Calculated properties

Zr₅TiIn₄ (P4/mmm)
functional: r2SCAN
unscreened plasma frequency: 3.95 eV
r.m.s. Fermi speed: 3.90 ×10⁵ m/s
product of electrical resistivity ρ and carrier mean free path λ: 13.5 ×10⁻¹⁶ Ω m²
lowest free-carrier plasma energy: 2.22 eV
maximum Drude plasma frequency: 4.58 eV
ρ × λ (best axis): 10.4 ×10⁻¹⁶ Ω m²

C₉H₁₆O₅ (P2₁)
functional: r²SCAN+rVV10
mh* along b: 6.8 m₀

HfZr₅In₂ (Pbam)
functional: r2SCAN
unscreened free-electron (Drude) plasma energy: 3.50 eV
lowest plasmon frequency: 15.92 eV
plasmonic FOM (−Re ε/Im ε) at 633 nm: 0.14
solar absorptance of an opaque sample: 38 %
daylight transmission at 10 nm thickness: 22 %
hyperbolic window width: 0.00 eV

KF·2H₂O (Pmc2₁), V_F defect
functional: r²SCAN+rVV10 with HSE06 band edges
(+/-) CTL above the VBM: 5.48 eV
(+/-) CTL below the CBM: 1.79 eV

CoRh₂Ir₉ (P4/mmm)
functional: r2SCAN
ρλ along the worst axis: 9.54 ×10⁻¹⁶ Ω m²

CaLaCu (Cmcm)
functional: r2SCAN
abs. cross section per particle volume (small sphere in water, 400–700 nm): 37 μm²/μm³
abs. cross section per particle volume (small sphere in water, 700–1350 nm): 5.7 μm²/μm³

Ba₃Ir(CN)₃ (P6₃/m)
functional: r2SCAN
B/G: 2.54
longitudinal wave velocity: 4.00 km s⁻¹
shear wave velocity: 2.03 km s⁻¹
mean sound velocity vm: 2.28 km s⁻¹
θ_Debye: 244 K
κph,min: 0.58 W/m-K

W₂MnB₂ (Cmmm)
functional: r2SCAN
crystallographic density Dx: 13.66 g/cm³
energy above the lowest-energy combination of other phases: 80 meV per atom
E_coh per atom: 6.66 eV per atom
total density of states (TDOS) at EF: 0.24 per eV per atom

CaPbHgCl₆ (P3̄1c)
functional: r²SCAN+rVV10
average volume per atom: 28.2 Å³/atom

In3Al3P4As2 (P3m1)
functional: PBEsol+D3
harmonic mean of the directional hole effective masses: 0.228 m₀

In₂SeSH₂ (P1), periodic 1/1 multilayer
functional: rev-vdW-DF2
harmonic mean of the directional hole effective masses: 2.356 m₀

YTe₂ (P4/nmm)
functional: r²SCAN + spin-orbit coupling
remark: The undoped crystal's own electrons and holes change the coefficient by 10 μV/K or more up to 10²⁰ per cm³ at 300 K, up to 10²¹ at 600 K and up to 10²¹ at 900 K, and the second set's often at heavier doping and lower temperature too. Those values hang on the overlap, and on giving electrons and holes the same relaxation time. r2SCAN can close a real gap
thermopower S (undoped, T = 300 K): 1 uV/K
thermopower S (undoped, T = 900 K): 2 uV/K

CsNaMg₂Sb₂ (P4mm)
functional: r²SCAN+rVV10
average volume per atom: 33.9 Å³/atom

MgCuAu₄Al₂ (R3̄m)
functional: r2SCAN
mean net atomic charge of Mg from Bader analysis: 1.64 e
mean net atomic charge of Cu from Bader analysis: 0.33 e
mean net atomic charge of Au from Bader analysis: -1.38 e
mean net atomic charge of Al from Bader analysis: 1.78 e

forsterite (magnesium orthosilicate) (Pnma), (010)-oriented surface, a half layer of Mg termination above O
functional: r2SCAN
change in distance of the outermost Mg atoms from the slab midplane on relaxation: -0.24 angstrom

FeGa (112) (P4/mmm)
functional: r2SCAN
surface energy per unit area: 1.40 J m⁻²

Ta4N5 (I4/m), (001) surface
functional: r2SCAN
electron work function: 2.92 eV

Ba₃ZnB₅O₁₀(PO₄) (BZBP) (Pmn2₁)
functional: r2SCAN
remark: signs depend on the cell's orientation
electro-optical coefficient r51: -1.51 pm/V
electro-optical coefficient r13: -0.63 pm/V
electro-optical coefficient r42: 0.55 pm/V
electro-optical coefficient r33: 0.23 pm/V
electro-optical coefficient r23: 0.12 pm/V

Mn₂Co₄SiGe (P4/mmm), ε_biax = -1% in the (001) plane
functional: PBEsol+DMFT
maximum PM-phase persistent d-shell moment: 3.384 μB
largest equal-time local magnetic moment of any d shell: 3.566 μB

MgAl₂O₄ (magnesium aluminate) (R3m)
functional: HSE06
theoretical energy band gap: 6.26 eV

Hf₂Sn₂S₂Se₅Te (P3m1), periodic 2/2 multilayer
functional: LDA
remark: doubtful: it includes the strain energy of another functional's geometry
ΔHf: -0.86 eV per atom

CaAlTaO5 (C2/c)
functional: r2SCAN
mean Bader basin volume V_Bader of Ca: 12.5 Å3
mean Bader basin volume V_Bader of Al: 3.5 Å3
mean Bader basin volume V_Bader of Ta: 8.8 Å3
mean Bader basin volume V_Bader of O: 15.2 Å3

Si₂CN₄(100) (Aea2)/copper(110) (Fm3̄m) stack
functional: r²SCAN+rVV10
remark: this method missed its lab check
high-frequency relative permittivity ε∞ of the film normal to the interface: 2.89

Cs3TlBi2 (Ibam)
functional: r²SCAN+rVV10
pressure derivative of the band gap: 162 meV/GPa
theoretical dE_g/d ln V: -1.64 eV
theoretical direct band gap deformation potential ∂Eg,dir/∂ln V: -1.58 eV
bulk modulus B: 10.1 GPa

Bi₂PtIrO₈ (P2/m)
functional: r2SCAN
mean Bader basin volume V_Bader of Bi: 15.8 Å3
mean Bader basin volume V_Bader of Pt: 13.6 Å3
mean Bader basin volume V_Bader of Ir: 12.4 Å3
mean Bader basin volume V_Bader of O: 12.7 Å3

Mg₆PtAg (I4/mmm)
functional: PBEsol
remark: without LO-TO splitting
highest Γ-point phonon frequency: 274 cm^-1

Tb₃ONSe₂ (C2/m), V_Se defect, Wyck. 4i, x/a = 0.37, y/b = 0, z/c = 0.53
functional: r²SCAN with HSE06 band edges
remark: further charges may be stable
E_ZPL (hole capture, initial charge +1): 1.58 eV
Franck–Condon shift for hole capture at charge +1: 0.65 eV
mean phonon energy Eph for capture of a hole by the +1 charge state: 20 meV
PL band maximum ħω_max for radiative capture of a VBM hole in charge state +1: 0.94 eV

ZnMnAl₄Se₈ (C2)
functional: r2SCAN
Neel temperature: 6.7 K
T_MFA: 14 K
TCW: -16 K

Cd₂SnSiAs₄ (I4̄), O_As defect, under the most favorable growth conditions for the defect
functional: r²SCAN+rVV10 with HSE06 band edges
remark: further charges may be stable
defect formation energy at mid-gap: 2.45 eV

TaNb₅Ru₆ (Immm)
functional: r2SCAN
unscreened free-electron (Drude) plasma energy: 3.89 eV
unscreened plasma energy (minimum over polarisation directions): 3.48 eV
lowest plasmon frequency: 10.72 eV
solar absorptance of an opaque sample: 39 %
daylight transmission at 10 nm thickness: 11 %
hyperbolic window width: 0.00 eV

ZrNb₂Ge (Cmcm)
functional: r2SCAN
Vzz(Zr): -4.56 ×10²¹ V/m²
zirconium electric field gradient (EFG) asymmetry parameter: 0.92
magnitude of the Zr quadrupole coupling constant: 19.4 MHz
highest pure quadrupole resonance frequency of zirconium: 5.20 MHz
Vzz(Ge): -2.45 ×10²¹ V/m²
germanium electric field gradient (EFG) asymmetry parameter: 0.86

Cu₂MnSnSe₃S (Cm)
functional: r2SCAN
B/G: 2.79
longitudinal wave velocity: 4.24 km s⁻¹
shear wave velocity: 2.09 km s⁻¹
mean sound velocity vm: 2.35 km s⁻¹
θ_Debye: 246 K
κph,min: 0.58 W/m-K